{"formula": "M-YTaO4", "sg": "C2/c", "case": "holes", "xc": "r2SCAN + SOC", "highest power factor over relaxation time (300 K) [×10¹⁰ W/(m K² s)]": 9.4, "highest power factor over relaxation time (600 K) [×10¹⁰ W/(m K² s)]": 22, "highest power factor over relaxation time (900 K) [×10¹⁰ W/(m K² s)]": 30}
{"formula": "Ag2HgGeSeS3", "sg": "Cm", "case": "electrons", "xc": "r2SCAN + SOC", "remark": "The undoped crystal's own electrons and holes change the coefficient by 10 μV/K or more up to 10¹⁸ per cm³ at 600 K and up to 10¹⁹ at 900 K, and the second set's often at heavier doping and lower temperature too. Those values hang on the gap, and on giving electrons and holes the same relaxation time. r2SCAN usually makes a gap too narrow. HSE06 gives these bands a gap of 1.04 eV", "highest power factor over relaxation time (with a coefficient of at least 100 microvolt per K, 900 K) [×10¹⁰ W/(m K² s)]": 6.5}